r2SCANh predicts that Cu₁₅B₁₆HSe₃₁S in No. 1 has a D_calc of 5.59 g/cm3 and an E_hull (compound itself excluded from the hull) of 15 meV atom⁻¹. r2SCAN predicts that RhBO₃ in No. 167 has a D_calc of 5.96 g/cm3, an E_hull (compound itself excluded from the hull) of -39 meV atom⁻¹ and a cohesive energy per atom of 5.79 eV per atom.